Computed values

Within r2SCAN, Ba2CuH6 [I4/mmm] is found to have a unit cell volume of 240.4 Å³ and a number of atoms in the cell of 18. Si3GeC2 [Pm] was studied in GFN1-xTB (tight binding), where its unit cell volume equals 177.4 Å³ and its number of formula units Z equals 2.